InSbSe (Pm, #6) | optB86b-vdW | energy barrier for interlayer sliding 1.46 meV Å⁻² | energy barrier for interlayer sliding at the more resistant gap if two exist 1.46 meV Å⁻²
1T-TiTe2 (P-3m1) | r2SCAN+rVV10 | energy barrier for interlayer sliding 3.48 meV Å⁻² | energy barrier for interlayer sliding at the more resistant gap if two exist 3.48 meV Å⁻²
Ti2GeTe2 (P-3c1, #165) | r2SCAN+D4 | energy barrier for interlayer sliding 0.31 meV Å⁻² | energy barrier for interlayer sliding at the more resistant gap if two exist 0.31 meV Å⁻²
ScSbS3 (P2_1/m, #11) | r2SCAN+rVV10 | energy barrier for interlayer sliding 1.37 meV Å⁻² | energy barrier for interlayer sliding at the more resistant gap if two exist 1.37 meV Å⁻²